Computed values

When LuCuSe2 (P3m1) is calculated with r2SCAN, harmonic, at constant volume, the harmonic heat capacity at 298 K by r2SCAN is 96.0 J/(mol K). We ran PBEsol+DMFT on Y2IrNiZn (Imm2) and found that its electronic heat capacity coefficient γ is 7.225 mJ/(mol K²).